| crystal | symmetry | functional | result |
|---|---|---|---|
| CaPbSn2O6 | Fm-3m | DFT (PBEsol) | unit cell volume 528.3 Å³; number of formula units Z 4 |
| Cr3Si-type Ti3Pt | - | DFT (r2SCAN) | unit cell volume 126.9 Å³; number of atoms in the cell 8 |
| β-carborundum | - | DFT-LDA | volume of the unit cell 81.74 Å³; number of formula units Z 4 |
| Rh8ZnGeSi2 | Pm | DFT (r2SCAN) | unit cell volume 160.7 Å³; number of formula units Z 1; volume per atom 13.39 Å³ |